NaCe4S5 [I4/m]; DFT-r2SCAN; Na-site Vzz: -0.21 ×10²¹ V/m²; (Vxx − Vyy)/Vzz at the Na site: 0.00; Na NQCC (absolute value): 0.534 MHz; highest ν_NQR(Na): 0.267 MHz
BaClMnO₂ [#63]; r2SCAN+U; Ba-site Vzz: -4.30 ×10²¹ V/m²; (Vxx − Vyy)/Vzz at the Ba site: 0.94; Ba NQCC (absolute value): 24.5 MHz; highest ν_NQR(Ba): 14.0 MHz; Mn-site Vzz: 10.9 ×10²¹ V/m²; (Vxx − Vyy)/Vzz at the Mn site: 0.15
intermetallic ErRhGa [#62]; DFT-r2SCAN; Rh-site Vzz: 10.6 ×10²¹ V/m²; (Vxx − Vyy)/Vzz at the Rh site: 0.01; Ga-site Vzz: -5.15 ×10²¹ V/m²; (Vxx − Vyy)/Vzz at the Ga site: 0.96; Ga NQCC (absolute value): 21.3 MHz; highest ν_NQR(Ga): 12.2 MHz
Br₂F₂Fe [#65]; r2SCAN+U+rVV10; F-site Vzz: -7.05 ×10²¹ V/m²; (Vxx − Vyy)/Vzz at the F site: 0.57
RbSnBrCl2 [P21/m]; r2SCAN+rVV10; Br-site Vzz: 25.3 ×10²¹ V/m²; (Vxx − Vyy)/Vzz at the Br site: 0.15; Br NQCC (absolute value): 189 MHz; highest ν_NQR(Br): 94.8 MHz; Cl-site Vzz: 12.1 ×10²¹ V/m²; (Vxx − Vyy)/Vzz at the Cl site: 0.05
palladium gallium selenide Pd₆GaSe₂ [#107]; DFT-r2SCAN; Ga-site Vzz: -1.14 ×10²¹ V/m²; (Vxx − Vyy)/Vzz at the Ga site: 0.00; Ga NQCC (absolute value): 4.73 MHz; highest ν_NQR(Ga): 2.36 MHz
GeLi₃O₈Rh₃ [#166]; DFT-r2SCAN; Ge-site Vzz: 3.46 ×10²¹ V/m²; (Vxx − Vyy)/Vzz at the Ge site: 0.00; Ge NQCC (absolute value): 16.4 MHz; highest ν_NQR(Ge): 2.73 MHz
CoDy₂O₁₄S₂Te₂ [#2]; r2SCAN+U; Co-site Vzz: 10.4 ×10²¹ V/m²; (Vxx − Vyy)/Vzz at the Co site: 0.39; Co NQCC (absolute value): 106 MHz; highest ν_NQR(Co): 22.4 MHz; Te-site Vzz: -49.2 ×10²¹ V/m²; (Vxx − Vyy)/Vzz at the Te site: 0.12
B₄Ga₃O₁₂Sr [#155]; DFT-r2SCAN; Sr-site Vzz: -3.51 ×10²¹ V/m²; (Vxx − Vyy)/Vzz at the Sr site: 0.00; Sr NQCC (absolute value): 25.9 MHz; highest ν_NQR(Sr): 4.31 MHz; Ga-site Vzz: 3.35 ×10²¹ V/m²; (Vxx − Vyy)/Vzz at the Ga site: 0.18
C₉H₂₁Cl₂N₃OPt [#2]; r2SCAN+rVV10; O-site Vzz: -13.2 ×10²¹ V/m²; (Vxx − Vyy)/Vzz at the O site: 0.43; O NQCC (absolute value): 8.18 MHz; highest ν_NQR(O): 2.37 MHz
Ag2CuSbS4 [I-42m]; DFT-r2SCAN; Ag-site Vzz: -6.14 ×10²¹ V/m²; (Vxx − Vyy)/Vzz at the Ag site: 0.00; Cu-site Vzz: 3.76 ×10²¹ V/m²; (Vxx − Vyy)/Vzz at the Cu site: 0.00; Cu NQCC (absolute value): 20.0 MHz; highest ν_NQR(Cu): 10.0 MHz
Ba₆N₆ORe₂ [#148]; DFT-r2SCAN; Ba-site Vzz: 7.11 ×10²¹ V/m²; (Vxx − Vyy)/Vzz at the Ba site: 0.88; Ba NQCC (absolute value): 40.6 MHz; highest ν_NQR(Ba): 22.8 MHz; Re-site Vzz: 72.8 ×10²¹ V/m²; (Vxx − Vyy)/Vzz at the Re site: 0.00
actinium vanadium oxide AcVO₄ [#141]; DFT-r2SCAN; Ac-site Vzz: -4.66 ×10²¹ V/m²; (Vxx − Vyy)/Vzz at the Ac site: 0.00; V-site Vzz: -4.52 ×10²¹ V/m²; (Vxx − Vyy)/Vzz at the V site: 0.00; V NQCC (absolute value): 5.69 MHz; highest ν_NQR(V): 1.22 MHz
Ag14AlSi [Amm2]; DFT-r2SCAN; Al-site Vzz: 0.82 ×10²¹ V/m²; (Vxx − Vyy)/Vzz at the Al site: 0.60; Al NQCC (absolute value): 2.90 MHz; highest ν_NQR(Al): 0.820 MHz; Si-site Vzz: 0.65 ×10²¹ V/m²; (Vxx − Vyy)/Vzz at the Si site: 0.46
AgBrCl₂ [#166]; r2SCAN+rVV10; Cl-site Vzz: 20.7 ×10²¹ V/m²; (Vxx − Vyy)/Vzz at the Cl site: 0.00; Cl NQCC (absolute value): 40.9 MHz; highest ν_NQR(Cl): 20.5 MHz
KPaNb2O8 [P-3m1]; DFT-r2SCAN; K-site Vzz: -1.84 ×10²¹ V/m²; (Vxx − Vyy)/Vzz at the K site: 0.00; K NQCC (absolute value): 2.69 MHz; highest ν_NQR(K): 1.34 MHz; Pa-site Vzz: -30.0 ×10²¹ V/m²; (Vxx − Vyy)/Vzz at the Pa site: 0.00
iron indium aluminum fluoride FeInAlF₆ [#5]; r2SCAN+U; Fe-site Vzz: 17.7 ×10²¹ V/m²; (Vxx − Vyy)/Vzz at the Fe site: 0.64; In-site Vzz: -2.63 ×10²¹ V/m²; (Vxx − Vyy)/Vzz at the In site: 0.17; In NQCC (absolute value): 49.2 MHz; highest ν_NQR(In): 8.17 MHz
intermetallic Tc₆PdPt [#187]; DFT-r2SCAN; Pd-site Vzz: -1.43 ×10²¹ V/m²; (Vxx − Vyy)/Vzz at the Pd site: 0.00; Pd NQCC (absolute value): 22.8 MHz; highest ν_NQR(Pd): 6.83 MHz
Cs2AgBaBr5 [Cmc21]; r2SCAN+rVV10; Ag-site Vzz: 6.39 ×10²¹ V/m²; (Vxx − Vyy)/Vzz at the Ag site: 0.35; Ba-site Vzz: 5.03 ×10²¹ V/m²; (Vxx − Vyy)/Vzz at the Ba site: 0.55; Ba NQCC (absolute value): 28.7 MHz; highest ν_NQR(Ba): 15.1 MHz
CoGaF5 [C2/c]; r2SCAN+U; Co-site Vzz: 6.86 ×10²¹ V/m²; (Vxx − Vyy)/Vzz at the Co site: 0.85; Co NQCC (absolute value): 69.7 MHz; highest ν_NQR(Co): 13.8 MHz; Ga-site Vzz: 5.53 ×10²¹ V/m²; (Vxx − Vyy)/Vzz at the Ga site: 0.39
intermetallic NaIrIn₅ [#123]; DFT-r2SCAN; Na-site Vzz: 0.19 ×10²¹ V/m²; (Vxx − Vyy)/Vzz at the Na site: 0.00; Na NQCC (absolute value): 0.470 MHz; highest ν_NQR(Na): 0.235 MHz
LaMgGa2 [Pnma]; DFT-r2SCAN; La-site Vzz: -2.54 ×10²¹ V/m²; (Vxx − Vyy)/Vzz at the La site: 0.94; La NQCC (absolute value): 12.6 MHz; highest ν_NQR(La): 2.45 MHz; Mg-site Vzz: 0.61 ×10²¹ V/m²; (Vxx − Vyy)/Vzz at the Mg site: 0.60
Ag₂CaGeSe₄ [#31]; r2SCAN+rVV10; Ag-site Vzz: -4.77 ×10²¹ V/m²; (Vxx − Vyy)/Vzz at the Ag site: 0.91; Ca-site Vzz: -2.09 ×10²¹ V/m²; (Vxx − Vyy)/Vzz at the Ca site: 0.74; Ca NQCC (absolute value): 2.06 MHz; highest ν_NQR(Ca): 0.416 MHz
O₆Rb₂Se₂Zn [#166]; DFT-r2SCAN; Rb-site Vzz: -3.29 ×10²¹ V/m²; (Vxx − Vyy)/Vzz at the Rb site: 0.00; Rb NQCC (absolute value): 10.6 MHz; highest ν_NQR(Rb): 5.31 MHz; Zn-site Vzz: -0.23 ×10²¹ V/m²; (Vxx − Vyy)/Vzz at the Zn site: 0.00
intermetallic LaCo₂Zn [#160]; DFT-r2SCAN; La-site Vzz: -14.0 ×10²¹ V/m²; (Vxx − Vyy)/Vzz at the La site: 0.00; La NQCC (absolute value): 69.9 MHz; highest ν_NQR(La): 15.0 MHz; Zn-site Vzz: 5.77 ×10²¹ V/m²; (Vxx − Vyy)/Vzz at the Zn site: 0.00
AuSn [P21/m]; DFT-r2SCAN; Sn-site Vzz: -5.66 ×10²¹ V/m²; (Vxx − Vyy)/Vzz at the Sn site: 0.60
H₈MnN₄Na₂ [#14]; DFT-r2SCAN; Mn-site Vzz: -3.95 ×10²¹ V/m²; (Vxx − Vyy)/Vzz at the Mn site: 0.62; Mn NQCC (absolute value): 31.6 MHz; highest ν_NQR(Mn): 8.89 MHz
cesium rubidium sodium arsenide CsRbNaAs [#164]; r2SCAN+rVV10; Cs-site Vzz: -0.99 ×10²¹ V/m²; (Vxx − Vyy)/Vzz at the Cs site: 0.00; Cs NQCC (absolute value): 0.082 MHz; highest ν_NQR(Cs): 0.018 MHz; Rb-site Vzz: -1.42 ×10²¹ V/m²; (Vxx − Vyy)/Vzz at the Rb site: 0.00
intermetallic V₆CrCo [#200]; DFT-r2SCAN; V-site Vzz: 4.98 ×10²¹ V/m²; (Vxx − Vyy)/Vzz at the V site: 0.26; V NQCC (absolute value): 6.27 MHz; highest ν_NQR(V): 1.33 MHz; Cr-site Vzz: 0.15 ×10²¹ V/m²; (Vxx − Vyy)/Vzz at the Cr site: 0.16
thallium copper plutonium selenide TlCuPuSe₃ [#63]; r2SCAN+rVV10; Tl-site Vzz: 3.19 ×10²¹ V/m²; (Vxx − Vyy)/Vzz at the Tl site: 0.11; Cu-site Vzz: -0.49 ×10²¹ V/m²; (Vxx − Vyy)/Vzz at the Cu site: 0.95; Cu NQCC (absolute value): 2.60 MHz; highest ν_NQR(Cu): 1.48 MHz
intermetallic HfZrZn₂Ga [#38]; DFT-r2SCAN; Hf-site Vzz: -19.0 ×10²¹ V/m²; (Vxx − Vyy)/Vzz at the Hf site: 0.25; Hf NQCC (absolute value): 1548 MHz; highest ν_NQR(Hf): 330 MHz; Zr-site Vzz: -7.11 ×10²¹ V/m²; (Vxx − Vyy)/Vzz at the Zr site: 0.28
barium copper phosphide BaCuP [#198]; DFT-r2SCAN; Ba-site Vzz: -2.43 ×10²¹ V/m²; (Vxx − Vyy)/Vzz at the Ba site: 0.00; Ba NQCC (absolute value): 13.8 MHz; highest ν_NQR(Ba): 6.92 MHz; Cu-site Vzz: 11.5 ×10²¹ V/m²; (Vxx − Vyy)/Vzz at the Cu site: 0.00